Simulation summary

| Crystal | Symmetry | Functional | Remark | Result |
|---|---|---|---|---|
| ordered Ti<sub>5</sub>Ge<sub>1.5</sub>Si<sub>1.5</sub> | P-62m, no. 189 | r²SCAN | - | cell volume V (16 atoms) 250.9 Å³; volume per atom 15.68 Å³ |
| Zr-Ag-Pb compound ZrAgPb | I4/mmm, no. 139 | r²SCAN | - | cell volume V (Z = 4) 266.2 Å³ |
| La2AuAlTe5 | Cmc21 | r²SCAN+rVV10 | - | cell volume V 1100 Å³; number of atoms in the cell 36; volume per atom 30.56 Å³ |
| Pd<sub>5</sub>Te<sub>4</sub> (palladium telluride) | P2, no. 3 | r²SCAN+rVV10 | - | cell volume V 1564 Å³; number of formula units Z 8 |
| Lu-Zn-Ni compound Lu<sub>2</sub>ZnNi<sub>2</sub> | Immm, no. 71 | optPBE-vdW | - | cell volume V (Z = 2) 177.2 Å³ |
| Y-Ni-Ag compound YNiAg | Pmma, no. 51 | PBEsol | - | cell volume V (6 atoms) 115.4 Å³; volume per atom 19.23 Å³ |
| ordered LaZn<sub>2</sub>Ge<sub>1.5</sub>Si<sub>0.5</sub> | P-4m2, no. 115 | r²SCAN | - | cell volume V (10 atoms) 196.1 Å³ |
| La<sub>3</sub>SrBa<sub>2</sub>N<sub>3</sub>O<sub>3</sub> | Cm, no. 8 | PBEsol | doubtful: it relaxed to a cell whose proportions differ from the given one's by over 8% | cell volume V (Z = 2) 452.0 Å³ |
| Al<sub>2</sub>Te<sub>3</sub> (aluminum telluride) | C2/m, no. 12 | r²SCAN+rVV10 | - | cell volume V (Z = 4) 659.4 Å³ |
| Ti<sub>3</sub>FeN (titanium iron nitride) | Cmcm, no. 63 | r²SCAN+rVV10 | - | cell volume V 249.1 Å³; number of atoms in the cell 20; volume per atom 12.45 Å³ |
| YZrCl<sub>2</sub> (yttrium zirconium chloride) | R3m, no. 160 | LDA | - | cell volume V (hexagonal axes) 277.8 Å³; number of atoms in the cell 12 |
| CuN<sub>3</sub> (copper nitride) | I4<sub>1</sub>/a, no. 88 | r²SCAN+D4 | - | cell volume V (32 atoms) 375.0 Å³ |
| RbSrCl3 | No. 127 | PET-OMat-S+D3(BJ) (machine-learned potential) | - | cell volume V (10 atoms) 336.5 Å³; volume per atom 33.65 Å³ |
| Ca<sub>8</sub>Mo<sub>7</sub>O<sub>32</sub>As | P-4, no. 81 | r²SCAN+U | - | cell volume V (48 atoms) 618.2 Å³ |
| TiO<sub>2</sub> (titanium oxide) | P3<sub>1</sub>21, no. 152 | PBEsol | - | cell volume V (Z = 3) 177.3 Å³ |
| ordered Mg<sub>0.5</sub>Zn<sub>0.5</sub>Se | P3m1, no. 156 | r²SCAN | - | cell volume V (8 atoms) 195.8 Å³; volume per atom 24.47 Å³ |
| K<sub>2</sub>AlNbO<sub>5</sub> (potassium aluminum niobium oxide) | P-6m2, no. 187 | PBEsol | - | cell volume V (18 atoms) 276.3 Å³ |
| VBO4 | I-4 | PBEsol | - | cell volume V (Z = 2) 179.9 Å³ |
| ordered Hf<sub>0.5</sub>Zr<sub>0.5</sub>SeTe | Pm, no. 6 | PBE+D3(BJ) | - | cell volume V (6 atoms) 159.0 Å³ |
| naquite (FeSi) | - | r²SCAN | - | cell volume V (8 atoms) 85.45 Å³ |
| KTl5Br6 | C2/m | r²SCAN+rVV10 | - | cell volume V 859.4 Å³; number of atoms in the cell 24 |
| Mn<sub>3</sub>IrSi (manganese iridium silicide) | P2<sub>1</sub>2<sub>1</sub>2<sub>1</sub>, no. 19 | PBE | - | cell volume V 265.8 Å³; number of atoms in the cell 20 |
| VMoN<sub>2</sub> (vanadium molybdenum nitride) | P-6m2, no. 187 | PBE | - | cell volume V (Z = 1) 37.75 Å³; volume per atom 9.438 Å³ |
| Cu-In-Sn compound Cu<sub>12</sub>In<sub>3</sub>Sn | P4/mmm, no. 123 | r²SCAN+rVV10 | - | cell volume V (16 atoms) 218.7 Å³ |
| hcp Os | - | SevenNet-0 (machine-learned potential) | - | cell volume V 28.73 Å³; number of atoms in the cell 2 |
| ZrSnS<sub>4</sub> (zirconium tin sulfide) | P-4m2, no. 115 | PET-OMat-S (machine-learned potential) | - | cell volume V (Z = 1) 132.7 Å³ |
| RbInO<sub>2</sub> (rubidium indium oxide) | I-42d, no. 122 | r²SCAN | - | cell volume V 307.8 Å³; number of atoms in the cell 16 |
| Y-Ir-In compound Y<sub>2</sub>IrIn | P4/mmm, no. 123 | PBEsol | - | cell volume V (4 atoms) 90.40 Å³ |
| SrCaAuSi3 | Fmmm | r²SCAN | - | cell volume V 1078 Å³; number of formula units Z 8 |
| SnC<sub>2</sub>N<sub>2</sub>S<sub>2</sub> | P-1, no. 2 | rev-vdW-DF2 | - | cell volume V (14 atoms) 272.4 Å³ |
| YNi4Sn6 | I-42m | MACE-MPA-0 (machine-learned potential) | - | cell volume V (22 atoms) 436.5 Å³; volume per atom 19.84 Å³ |
| Zr4InAl | P-6m2 | r²SCAN+SOC | - | cell volume V 128.9 Å³; number of formula units Z 1 |